Compound; Space group; Theory; Remark; Magnetic moment per formula unit [μB]
Sc2TlCs3Te6; C2/c; HSE06 hybrid DFT; -; 0.00
L12 Pt3Co; -; r2SCAN meta-GGA; -; 3.1
samarium pyrosilicate; P2_1/c; r2SCAN meta-GGA; 4f moments left out; 0.00
BiK3Cl6; P4_2/m; r2SCAN+rVV10; -; 0.00
Rb2LiVO4; I-4; r2SCAN meta-GGA; -; 0.00
IrCo3; Pm-3m; r2SCAN meta-GGA; -; 6.99
Y2ZrO5; Cmcm; r2SCAN meta-GGA; -; 0.00
Sn3Ba3N4; I4mm; r2SCAN meta-GGA; -; 0.00
VTaCdO6; Cm; r2SCAN+rVV10; -; 0.00
Pt2TaS4; C2/m; r2SCAN+rVV10; the magnetic order is undecided; 1.00
Hf6U3P10; P1; r2SCAN meta-GGA; -; 0.00
MnCoPt2; P4/mmm; HSE06 hybrid DFT; not the ground state; 6.86
K4Ge3Si16B4; P-43n; r2SCAN meta-GGA; -; 0.00
Al4RhCo5WTi; Pmmm; r2SCAN meta-GGA; another spin order may be lower; 3.75
VScO3; Ibca; r2SCAN+U; the magnetic order is undecided; 2.0
Pd4Cu3Al9; P-3m1; r2SCAN meta-GGA; -; 0.00